Computed values

monoclinic SrAl2As2 [No. 10]
functional: r2SCAN
mean Bader basin volume V_Bader of Sr: 19.7 Å^3
mean Bader basin volume V_Bader of Al: 11.4 Å^3
mean Bader basin volume V_Bader of As: 38.4 Å^3

monoclinic ZrTi2Ni4As4 [No. 6]
functional: r2SCAN
mean Bader basin volume V_Bader of Zr: 13.5 Å^3
mean Bader basin volume V_Bader of Ti: 10.3 Å^3
mean Bader basin volume V_Bader of Ni: 12.8 Å^3
mean Bader basin volume V_Bader of As: 20.3 Å^3

tetragonal Zn2GaTe4 [No. 121]
functional: r2SCAN+rVV10
mean Bader basin volume V_Bader of Zn: 16.8 Å^3
mean Bader basin volume V_Bader of Ga: 18.1 Å^3
mean Bader basin volume V_Bader of Te: 38.3 Å^3

orthorhombic Mg5Pd2Sn2 [No. 64]
functional: r2SCAN
mean Bader basin volume V_Bader of Mg: 7.3 Å^3
mean Bader basin volume V_Bader of Pd: 35.7 Å^3
mean Bader basin volume V_Bader of Sn: 39.8 Å^3

trigonal Sr3Ni2Cu2P4 [No. 164]
functional: r2SCAN
mean Bader basin volume V_Bader of Sr: 18.1 Å^3
mean Bader basin volume V_Bader of Ni: 14.3 Å^3
mean Bader basin volume V_Bader of Cu: 16.3 Å^3
mean Bader basin volume V_Bader of P: 23.9 Å^3

tetragonal Ba2InO4 [No. 139]
functional: r2SCAN
mean Bader basin volume V_Bader of Ba: 24.0 Å^3
mean Bader basin volume V_Bader of In: 10.8 Å^3
mean Bader basin volume V_Bader of O: 14.9 Å^3

trigonal Ac3Cu2MnO9 [No. 164]
functional: r2SCAN+U
mean Bader basin volume V_Bader of Cu: 7.5 Å^3
mean Bader basin volume V_Bader of Mn: 6.5 Å^3
mean Bader basin volume V_Bader of Ac: 19.6 Å^3
mean Bader basin volume V_Bader of O: 11.3 Å^3

Cu2O [Fd-3m]
functional: r2SCAN
mean Bader basin volume V_Bader of Cu: 25.0 Å^3
mean Bader basin volume V_Bader of O: 12.5 Å^3

rhombohedral K4Ac3BiO8 [No. 166]
functional: r2SCAN
mean Bader basin volume V_Bader of K: 20.3 Å^3
mean Bader basin volume V_Bader of Bi: 20.3 Å^3
mean Bader basin volume V_Bader of Ac: 22.5 Å^3
mean Bader basin volume V_Bader of O: 17.7 Å^3

monoclinic Ag2Cr2AsS6 [No. 12]
functional: r2SCAN
mean Bader basin volume V_Bader of Ag: 24.9 Å^3
mean Bader basin volume V_Bader of Cr: 9.5 Å^3
mean Bader basin volume V_Bader of As: 13.2 Å^3
mean Bader basin volume V_Bader of S: 23.9 Å^3

AcH2 [Fm-3m]
functional: r2SCAN
mean Bader basin volume V_Bader of Ac: 28.8 Å^3
mean Bader basin volume V_Bader of H: 11.5 Å^3

orthorhombic NpO2Cl2 [No. 62]
functional: r2SCAN+U
mean Bader basin volume V_Bader of Np: 15.4 Å^3
mean Bader basin volume V_Bader of O: 16.5 Å^3
mean Bader basin volume V_Bader of Cl: 29.1 Å^3

hexagonal BaLaAu2Sb2 [No. 194]
functional: r2SCAN+rVV10
mean Bader basin volume V_Bader of Ba: 28.7 Å^3
mean Bader basin volume V_Bader of La: 21.7 Å^3
mean Bader basin volume V_Bader of Au: 27.8 Å^3
mean Bader basin volume V_Bader of Sb: 33.0 Å^3

orthorhombic CsRbCdGe [No. 38]
functional: r2SCAN
mean Bader basin volume V_Bader of Cs: 42.2 Å^3
mean Bader basin volume V_Bader of Rb: 33.5 Å^3
mean Bader basin volume V_Bader of Cd: 37.0 Å^3
mean Bader basin volume V_Bader of Ge: 45.9 Å^3

monoclinic ordered W0.75Mo0.25 [No. 10]
functional: r2SCAN
mean Bader basin volume V_Bader of W: 16.2 Å^3
mean Bader basin volume V_Bader of Mo: 14.8 Å^3

Tl2Fe3S4 [Ibam]
functional: r2SCAN
mean Bader basin volume V_Bader of Tl: 27.8 Å^3
mean Bader basin volume V_Bader of Fe: 12.1 Å^3
mean Bader basin volume V_Bader of S: 25.6 Å^3

orthorhombic Tb3Cu4Ge4 [No. 71]
functional: r2SCAN
mean Bader basin volume V_Bader of Tb: 16.7 Å^3
mean Bader basin volume V_Bader of Cu: 14.5 Å^3
mean Bader basin volume V_Bader of Ge: 21.2 Å^3

tetragonal YMnFeP2 [No. 119]
functional: r2SCAN
mean Bader basin volume V_Bader of Y: 14.5 Å^3
mean Bader basin volume V_Bader of Mn: 11.1 Å^3
mean Bader basin volume V_Bader of Fe: 11.7 Å^3
mean Bader basin volume V_Bader of P: 18.5 Å^3

trigonal Pb5Bi2Se8 [No. 164]
functional: r2SCAN+rVV10
mean Bader basin volume V_Bader of Pb: 25.4 Å^3
mean Bader basin volume V_Bader of Bi: 25.0 Å^3
mean Bader basin volume V_Bader of Se: 32.1 Å^3

trigonal TlCaCeBr6 [No. 163]
functional: r2SCAN+U
mean Bader basin volume V_Bader of Tl: 34.9 Å^3
mean Bader basin volume V_Bader of Ca: 13.9 Å^3
mean Bader basin volume V_Bader of Ce: 21.2 Å^3
mean Bader basin volume V_Bader of Br: 44.1 Å^3

rhombohedral Na6CdF12 [No. 148]
functional: r2SCAN
mean Bader basin volume V_Bader of Na: 8.3 Å^3
mean Bader basin volume V_Bader of Cd: 13.4 Å^3
mean Bader basin volume V_Bader of F: 16.4 Å^3

rhombohedral Ba2ZnSbO6 [No. 166]
functional: r2SCAN
mean Bader basin volume V_Bader of Ba: 22.9 Å^3
mean Bader basin volume V_Bader of Zn: 8.0 Å^3
mean Bader basin volume V_Bader of Sb: 8.8 Å^3
mean Bader basin volume V_Bader of O: 13.6 Å^3

tetragonal Li2PbBeO4 [No. 82]
functional: r2SCAN
mean Bader basin volume V_Bader of Li: 3.0 Å^3
mean Bader basin volume V_Bader of Pb: 17.2 Å^3
mean Bader basin volume V_Bader of Be: 1.4 Å^3
mean Bader basin volume V_Bader of O: 15.2 Å^3

trigonal PtP2O6F2 [No. 147]
functional: r2SCAN+rVV10
mean Bader basin volume V_Bader of Pt: 11.8 Å^3
mean Bader basin volume V_Bader of P: 2.8 Å^3
mean Bader basin volume V_Bader of O: 13.9 Å^3
mean Bader basin volume V_Bader of F: 15.1 Å^3

triclinic BaLaZnRuO6 [No. 1]
functional: r2SCAN
mean Bader basin volume V_Bader of Ba: 20.2 Å^3
mean Bader basin volume V_Bader of La: 18.3 Å^3
mean Bader basin volume V_Bader of Zn: 8.4 Å^3
mean Bader basin volume V_Bader of Ru: 9.7 Å^3
mean Bader basin volume V_Bader of O: 11.9 Å^3

CaZrO3 [I4/mcm]
functional: r2SCAN
mean Bader basin volume V_Bader of Ca: 12.8 Å^3
mean Bader basin volume V_Bader of Zr: 9.7 Å^3
mean Bader basin volume V_Bader of O: 14.5 Å^3

β-TiCl3 [P63/mcm]
functional: r2SCAN+U+rVV10
mean Bader basin volume V_Bader of Ti: 9.1 Å^3
mean Bader basin volume V_Bader of Cl: 29.5 Å^3

tetragonal CsNi(CN)2Br [No. 139]
functional: r2SCAN
mean Bader basin volume V_Bader of Cs: 38.6 Å^3
mean Bader basin volume V_Bader of Ni: 10.1 Å^3
mean Bader basin volume V_Bader of C: 11.2 Å^3
mean Bader basin volume V_Bader of N: 19.3 Å^3
mean Bader basin volume V_Bader of Br: 36.1 Å^3

rhombohedral Fr4CdBi2 [No. 166]
functional: r2SCAN+rVV10
mean Bader basin volume V_Bader of Fr: 53.0 Å^3
mean Bader basin volume V_Bader of Cd: 38.4 Å^3
mean Bader basin volume V_Bader of Bi: 67.8 Å^3

tetragonal MnHfTaO6 [No. 102]
functional: r2SCAN+U
mean Bader basin volume V_Bader of Mn: 7.8 Å^3
mean Bader basin volume V_Bader of Hf: 10.0 Å^3
mean Bader basin volume V_Bader of Ta: 9.1 Å^3
mean Bader basin volume V_Bader of O: 13.0 Å^3

triclinic C17H7BrMnNO4 [No. 2]
functional: r2SCAN+rVV10
mean Bader basin volume V_Bader of N: 11.8 Å^3
mean Bader basin volume V_Bader of H: 6.7 Å^3
mean Bader basin volume V_Bader of Mn: 8.0 Å^3
mean Bader basin volume V_Bader of C: 10.3 Å^3
mean Bader basin volume V_Bader of O: 19.6 Å^3
mean Bader basin volume V_Bader of Br: 34.7 Å^3

Sm2BiO2 [I4/mmm]
functional: r2SCAN
mean Bader basin volume V_Bader of Sm: 17.6 Å^3
mean Bader basin volume V_Bader of Bi: 45.5 Å^3
mean Bader basin volume V_Bader of O: 13.3 Å^3